DFT results

Formula	Symmetry	Method	Result
Pt5Cu2In	Pbam	DFT (r2SCAN)	unsigned quadrupole coupling constant (QCC) of In 155 MHz; highest ν_NQR(In) 25.8 MHz
Fe8In	I4/mmm	r2SCAN+rVV10	volume per atom 12.6 Å^3/atom